Within r2SCAN meta-GGA, Fe₈Ge₂B₃ (#59) is found to have a net magnetic moment of 17.62 μB per formula unit.

LaAl₃SiC₄ (#12) was studied in revTPSS, where its net magnetic moment equals 0.00 μB per formula unit.